CaLa4Al5 [P4/mmm] by DFT (r2SCAN) -> C11 63.7 GPa, C12 32.3 GPa, C13 47.6 GPa, C33 55.5 GPa, C44 48.2 GPa, C66 54.8 GPa
AlAgCa4 [P4/mmm, #123] by DFT (r2SCAN) -> C11 52.0 GPa, C12 11.4 GPa, C13 20.1 GPa, C33 38.4 GPa, C44 19.4 GPa, C66 16.6 GPa